Computed values

Task: estimate the r2SCAN meta-GGA result for wurtzite zinc(II) sulfide in P6₃mc.
Answer: mean αL (100 K) 2.4 ppm/K, mean αL (200 K) 5.9 ppm/K, mean αL (300 K) 7.2 ppm/K, mean αL (400 K) 7.7 ppm/K, mean αL (500 K) 8.0 ppm/K and mean αL (700 K) 8.2 ppm/K
Measurements on it find a linear thermal expansion coefficient of 6.2 10⁻⁶/K (wurtzite 2H, 298 K, average coefficient).

Q: What does r2SCAN+rVV10 give for stannite-type Cu₂CdGeTe₄?
A: The mean αL (100 K) is 5.9 ppm/K, the mean αL (200 K) is 8.6 ppm/K, the mean αL (300 K) is 9.2 ppm/K, the mean αL (400 K) is 9.5 ppm/K, the mean αL (500 K) is 9.6 ppm/K and the mean αL (700 K) is 9.8 ppm/K.

Q: What does r2SCAN meta-GGA give for α-NbO2 in I41/a?
A: The mean αL (200 K) is 1.1 ppm/K, the mean αL (300 K) is 2.1 ppm/K, the mean αL (400 K) is 2.7 ppm/K, the mean αL (500 K) is 3.0 ppm/K, the mean αL (700 K) is 3.3 ppm/K and the mean αL (1000 K) is 3.5 ppm/K.

Q: What does r2SCAN meta-GGA give for stannite copper cadmium tin selenide?
A: The mean αL (1000 K) is 10.0 ppm/K and the mean αL (1300 K) is 10.0 ppm/K.